Calculated properties

[N12] Zr4CN3 in P2/m, no. 10: volume of the conventional unit cell = 95.26 Å³, number of atoms in the cell = 8, volume per atom = 11.91 Å³
[DFT-r2SCAN] Hf2PdAu3 in P4mm, no. 99: volume of the conventional unit cell (Z = 1) = 107.5 Å³